crystal & method & result \\
\hline
Fm-3m HoAs(100) on Pa-3 CoS2(100) & r2SCAN+rVV10 & work of separation 1.07 J/m^2; closest atomic contact across the interface 2.79 Å; junction contact potential -0.75 eV \\
orthorhombic strontium hafnate (010) covered by tetragonal lanthanum copper oxysulfide (001) & r2SCAN+rVV10 & work of separation 1.66 J/m^2; closest atomic contact across the interface 1.93 Å; interface dipole potential step ΔV 2.24 eV \\